Computed values

r²SCAN run on CsMgPO4 (P21/c) finished: highest phonon frequency = 1175 cm-1, highest longitudinal phonon frequency at gamma = 1175 cm-1, mean phonon frequency = 431 cm-1, Debye temperature of the mean phonon frequency = 827 K, widest phonon gap = 337 cm-1, zero point energy = 80.1 meV/atom
GW (G0W0 from HSE06) run on Mg2CdZnO4 (R3m) finished: computed smallest direct gap = 3.726 eV
HSE run on half-Heusler titanium nickel tin finished: computed band gap = 0.60 eV
r²SCAN run on Ba3P14 (P21/c), at 300 K finished: lattice thermal conductivity (a) = 0.85 W/(m K), lattice thermal conductivity (b) = 0.60 W/(m K), lattice thermal conductivity (c) = 0.70 W/(m K)
r²SCAN+U run on SrCeTi₂O₆ (I4̄2m, #121) finished: magnetic moment = 0.00 μB per atom
r²SCAN+rVV10 run on AuV2Se4 (Cm) finished: volume = 19.9 Å³ per atom
PBEsol+SOC run on rhombohedral LaFeO3 (R-3c), -3% uniaxial strain along [0001] finished: magnetic moment = 0.69 μB per atom; vs experiment: unstrained LaFeO3 (orthorhombic perovskite, Pnma): saturation moment per atom 0.0088 μB (single crystal, in a saturating field, weak ferromagnetic moment of canted antiferromagnet)
r²SCAN run on NbNiRh2 (P4/mmm) finished: site moments (Nb) = -0.10 μB, site moments (Ni) = 0.49 μB, site moments (Rh) = 0.20 μB
HSE run on Fe₂V(PO₄)₃ (C2/c, #15) finished: computed band gap = 3.42 eV
HSE run on Zr₂Te₄O₁₁Br₂ (P1̄, #2) finished: computed layer band gap = 4.34 eV
GGA-PBEsol run on ScFeSb (P6₃mc, #186) finished: density = 6.959 g/cm³, mean distance to the nearest neighbour = 2.632 Å, lattice constant a = 4.328 Å, lattice constant c = 6.547 Å, mean distance from the Sc site to its 14 nearest neighbours = 3.040 Å
r²SCAN run on CoGe2 (I4/mcm), (101) surface, 9.4 Å film finished: mean distance to the nearest neighbour = 2.403 Å, distance between the film's outermost nuclei = 8.093 Å, shortest distance between two atoms = 2.363 Å
GGA-PBEsol run on Sc₃In₂YN₆ (P3̄m1, #164) finished: elastic constant C13 = 99.31 GPa, elastic constant C33 = 365.6 GPa, elastic constant C44 = 97.64 GPa, Poisson's ratio (Hill average) = 0.249, longitudinal speed of sound in a polycrystal = 7.532 km/s, transverse speed of sound in a polycrystal = 4.354 km/s
r²SCAN+rVV10 run on praseodymium(III) bromide (P6₃/m, #176) finished: rms displacement at 298 K (Pr, c) = 0.091 Å, rms displacement at 298 K (Pr, perpendicular to c) = 0.105 Å, rms displacement at 298 K (Br, c) = 0.110 Å, rms displacement at 298 K (Br, perpendicular to c) = 0.112 Å
r²SCAN+rVV10 run on BaLaI₄ (C2/c, #15) (remark: metallic, and in good metals electrons carry most of the heat) finished: bulk over shear modulus = 2.03, longitudinal sound speed = 2.77 km/s, transverse sound speed = 1.51 km/s, mean sound speed = 1.68 km/s, Debye temperature = 145 K, minimum lattice thermal conductivity = 0.27 W/(m K)
r²SCAN+SOC run on AuOF (R3̄, #148), holes (remark: The holes are so heavy that they may hop rather than move in bands, which the calculation assumes) finished: Seebeck coefficient at 300 K (doping 1e+18 per cm³) = 734 μV/K, Seebeck coefficient at 300 K (doping 1e+19 per cm³) = 535 μV/K, Seebeck coefficient at 300 K (doping 1e+20 per cm³) = 338 μV/K, Seebeck coefficient at 300 K (doping 1e+21 per cm³) = 145 μV/K